When Pb2Ti3O8 (C2/m) is calculated with r²SCAN+rVV10, the electrons per atom (filled shells, O 2p) is 4.9 and the band centre from the valence band top (filled shells, O 2p) is -3.28 eV.

When tetragonal CeEuCo4Si4 (No. 123) is calculated with DFT (r2SCAN), the electrons per atom (filled shells, Ce 5d) is 2.5, the band centre from the Fermi level (filled shells, Ce 5d) is -2.98 eV, the electrons per atom (filled shells, Ce 4f) is 1.0, the band centre from the Fermi level (filled shells, Ce 4f) is -0.71 eV, the electrons per atom (filled shells, Eu 5d) is 2.1 and the band centre from the Fermi level (filled shells, Eu 5d) is -3.35 eV.

When orthorhombic CrAlB4 (No. 71) is calculated with DFT (r2SCAN), the electrons per atom (filled shells, Cr 3d) is 5.0, the band centre from the Fermi level (filled shells, Cr 3d) is -2.83 eV, the electrons per atom (filled shells, Al 3p) is 1.4, the band centre from the Fermi level (filled shells, Al 3p) is -8.92 eV, the electrons per atom (filled shells, B 2p) is 2.7 and the band centre from the Fermi level (filled shells, B 2p) is -5.91 eV.

When trigonal TlBiMnF6 (No. 163) is calculated with r²SCAN+U, the electrons per atom (filled shells, Tl 6s) is 1.9, the band centre from the valence band top (filled shells, Tl 6s) is -2.85 eV, the electrons per atom (filled shells, Tl 6p) is 0.3, the band centre from the valence band top (filled shells, Tl 6p) is -4.07 eV, the electrons per atom (filled shells, Bi 6s) is 1.9 and the band centre from the valence band top (filled shells, Bi 6s) is -8.54 eV.

We ran DFT (r2SCAN) on rhombohedral Sr2Pd3Au (No. 166) and found that its electrons per atom (filled shells, Pd 4d) is 9.6, its band centre from the Fermi level (filled shells, Pd 4d) is -2.60 eV, its electrons per atom (filled shells, Au 5d) is 9.7 and its band centre from the Fermi level (filled shells, Au 5d) is -4.78 eV.

We ran r²SCAN+rVV10 on hexagonal TlAs4O6I (No. 191) and found that its electrons per atom (filled shells, As 4p) is 1.8, its band centre from the valence band top (filled shells, As 4p) is -4.91 eV, its electrons per atom (filled shells, O 2p) is 4.8, its band centre from the valence band top (filled shells, O 2p) is -4.34 eV, its electrons per atom (filled shells, I 5p) is 5.5 and its band centre from the valence band top (filled shells, I 5p) is -1.45 eV.

We ran r²SCAN+U on tetragonal TlCeCu2F8 (No. 97) and found that its electrons per atom (filled shells, Ce 4f) is 1.1, its band centre from the valence band top (filled shells, Ce 4f) is -0.59 eV, its electrons per atom (filled shells, Cu 3d) is 9.2, its band centre from the valence band top (filled shells, Cu 3d) is -3.19 eV, its electrons per atom (filled shells, F 2p) is 5.6 and its band centre from the valence band top (filled shells, F 2p) is -5.26 eV.

We ran r²SCAN+rVV10 on triclinic C12H12Br6N6Re (No. 2) and found that its electrons per atom (filled shells, H 1s) is 0.5, its band centre from the valence band top (filled shells, H 1s) is -6.49 eV, its electrons per atom (filled shells, Br 4p) is 5.4 and its band centre from the valence band top (filled shells, Br 4p) is -2.01 eV.

We ran r²SCAN+U on hexagonal BaSrNi2O6 (No. 187) and found that its electrons per atom (filled shells, Ba 5p) is 5.9, its band centre from the valence band top (filled shells, Ba 5p) is -10.22 eV, its electrons per atom (filled shells, Ni 3d) is 8.0, its band centre from the valence band top (filled shells, Ni 3d) is -3.68 eV, its electrons per atom (filled shells, O 2p) is 5.0 and its band centre from the valence band top (filled shells, O 2p) is -2.29 eV.

We ran DFT (r2SCAN) on cubic CrTeS (No. 216) and found that its electrons per atom (filled shells, S 3p) is 4.5 and its band centre from the Fermi level (filled shells, S 3p) is -3.27 eV.

We ran DFT (r2SCAN) on rhombohedral BaP2TeS8 (No. 148) and found that its electrons per atom (filled shells, Ba 5p) is 6.0, its band centre from the valence band top (filled shells, Ba 5p) is -12.30 eV, its electrons per atom (filled shells, P 3p) is 2.8, its electrons per atom (filled shells, Te 5s) is 2.0, its band centre from the valence band top (filled shells, Te 5s) is -11.44 eV and its electrons per atom (filled shells, Te 5p) is 3.0.

We ran DFT (r2SCAN) on Fe2Pd9Zn (P4/mmm) and found that its electrons per atom (filled shells, Fe 3d) is 6.3, its band centre from the Fermi level (filled shells, Fe 3d) is -3.98 eV, its electrons per atom (filled shells, Pd 4d) is 9.4, its band centre from the Fermi level (filled shells, Pd 4d) is -2.83 eV, its electrons per atom (filled shells, Zn 3d) is 10 and its band centre from the Fermi level (filled shells, Zn 3d) is -6.97 eV.

We ran r²SCAN+rVV10 on rhombohedral PtSn3S8 (No. 166) and found that its electrons per atom (filled shells, Pt 5d) is 8.2, its band centre from the valence band top (filled shells, Pt 5d) is -3.99 eV, its electrons per atom (filled shells, Sn 5s) is 1.2, its band centre from the valence band top (filled shells, Sn 5s) is -7.75 eV, its electrons per atom (filled shells, Sn 5p) is 2.0 and its electrons per atom (filled shells, S 3p) is 4.5.

We ran r²SCAN+rVV10 on C22H24CuN4O4 (P-1) and found that its electrons per atom (filled shells, N 2p) is 3.7, its band centre from the valence band top (filled shells, N 2p) is -6.04 eV, its electrons per atom (filled shells, H 1s) is 0.7, its band centre from the valence band top (filled shells, H 1s) is -5.91 eV, its electrons per atom (filled shells, Cu 3d) is 9.3 and its band centre from the valence band top (filled shells, Cu 3d) is -2.20 eV.

We ran DFT (r2SCAN) on tetragonal MnNi5Se (No. 123) and found that its electrons per atom (filled shells, Mn 3d) is 5.7, its band centre from the Fermi level (filled shells, Mn 3d) is -2.73 eV, its electrons per atom (filled shells, Ni 3d) is 8.9, its band centre from the Fermi level (filled shells, Ni 3d) is -2.13 eV, its electrons per atom (filled shells, Se 4p) is 4.6 and its band centre from the Fermi level (filled shells, Se 4p) is -6.06 eV.

We ran DFT (r2SCAN) on La10Ge4N3 (I4/mmm) and found that its electrons per atom (filled shells, La 5d) is 1.8, its band centre from the Fermi level (filled shells, La 5d) is -2.14 eV, its electrons per atom (filled shells, La 4f) is 0.2, its band centre from the Fermi level (filled shells, La 4f) is -1.97 eV, its electrons per atom (filled shells, Ge 4s) is 1.4 and its band centre from the Fermi level (filled shells, Ge 4s) is -7.98 eV.

When monoclinic Na3Sc2SbTe6 (No. 12) is calculated with r²SCAN+rVV10, the electrons per atom (filled shells, Sc 3d) is 1.6, the band centre from the valence band top (filled shells, Sc 3d) is -1.99 eV, the electrons per atom (filled shells, Sb 5s) is 1.9, the band centre from the valence band top (filled shells, Sb 5s) is -8.42 eV, the electrons per atom (filled shells, Sb 5p) is 2.6 and the electrons per atom (filled shells, Te 5s) is 1.8.

We ran DFT (r2SCAN) on rhombohedral La2MnIr3 (No. 166) and found that its electrons per atom (filled shells, La 5d) is 2.4, its band centre from the Fermi level (filled shells, La 5d) is -2.95 eV, its electrons per atom (filled shells, La 4f) is 0.3, its band centre from the Fermi level (filled shells, La 4f) is -2.13 eV, its electrons per atom (filled shells, Mn 3d) is 5.5 and its band centre from the Fermi level (filled shells, Mn 3d) is -2.98 eV.

When hexagonal Ba2Au6Sn3 (No. 189) is calculated with DFT (r2SCAN), the electrons per atom (filled shells, Ba 5p) is 6.0, the band centre from the Fermi level (filled shells, Ba 5p) is -13.86 eV, the electrons per atom (filled shells, Au 5d) is 9.7, the band centre from the Fermi level (filled shells, Au 5d) is -4.49 eV, the electrons per atom (filled shells, Sn 5s) is 1.6 and the band centre from the Fermi level (filled shells, Sn 5s) is -7.53 eV.

When tetragonal LaMg2Si2 (No. 139) is calculated with DFT (r2SCAN), the electrons per atom (filled shells, La 5d) is 2.4, the band centre from the Fermi level (filled shells, La 5d) is -2.17 eV, the electrons per atom (filled shells, La 4f) is 0.2, the band centre from the Fermi level (filled shells, La 4f) is -1.48 eV, the electrons per atom (filled shells, Si 3p) is 3.5 and the band centre from the Fermi level (filled shells, Si 3p) is -2.70 eV.

We ran DFT (r2SCAN) on trigonal La2Pd4InGa (No. 164) and found that its electrons per atom (filled shells, La 5d) is 2.0, its band centre from the Fermi level (filled shells, La 5d) is -2.51 eV, its electrons per atom (filled shells, La 4f) is 0.2, its band centre from the Fermi level (filled shells, La 4f) is -2.40 eV, its electrons per atom (filled shells, Pd 4d) is 9.3 and its band centre from the Fermi level (filled shells, Pd 4d) is -3.27 eV.

When hexagonal ScHf2Ti3 (No. 189) is calculated with DFT (r2SCAN), the electrons per atom (filled shells, Sc 3d) is 1.9, the band centre from the Fermi level (filled shells, Sc 3d) is -1.40 eV, the electrons per atom (filled shells, Hf 5d) is 3.2, the band centre from the Fermi level (filled shells, Hf 5d) is -1.55 eV, the electrons per atom (filled shells, Ti 3d) is 2.9 and the band centre from the Fermi level (filled shells, Ti 3d) is -1.18 eV.

When orthorhombic ScRh3Ga2 (No. 65) is calculated with DFT (r2SCAN), the electrons per atom (filled shells, Sc 3d) is 1.8, the band centre from the Fermi level (filled shells, Sc 3d) is -3.19 eV, the electrons per atom (filled shells, Rh 4d) is 8.4, the band centre from the Fermi level (filled shells, Rh 4d) is -2.97 eV, the electrons per atom (filled shells, Ga 4s) is 1.0 and the band centre from the Fermi level (filled shells, Ga 4s) is -7.76 eV.

When La2Th (I4/mmm) is calculated with DFT (r2SCAN), the electrons per atom (filled shells, La 5d) is 2.3, the band centre from the Fermi level (filled shells, La 5d) is -1.09 eV, the electrons per atom (filled shells, La 4f) is 0.1, the band centre from the Fermi level (filled shells, La 4f) is -0.78 eV, the electrons per atom (filled shells, Th 6d) is 2.9 and the band centre from the Fermi level (filled shells, Th 6d) is -1.29 eV.